CoNiSiO4 (#74) by r²SCAN+U → net magnetic moment 0.00 μB/atom
Fe-Pd-Pt compound FePd2Pt6 (#136) by r2SCAN → states at the Fermi level per eV per atom of its element (Fe 3d) 0.25, states at the Fermi level per eV per atom of its element (Pd 4d) 0.78, states at the Fermi level per eV per atom of its element (Pt 5d) 0.85
Yb-Ni-In compound YbNiIn2 (#63) by r2SCAN → wavelength (dip in reflectance) 650 nm, reflectance (dip in reflectance) 49 %
14H-SiC (P3m1), (10-11) surface, ending in SiC (out of Si3C3) over Si, C (out of SiC), Si (out of SiC), C, Si2C2 (out of Si3C3), Si, SiC, C, Si, C, SiC2 (out of Si2C2) and Si3C3, from the bulk band edges by HSE06 → surface ionization energy 5.99 eV; vs lab value: SiC (phase not stated): surface ionisation energy = 6.46 eV (p-type; sum of electron affinity and band gap)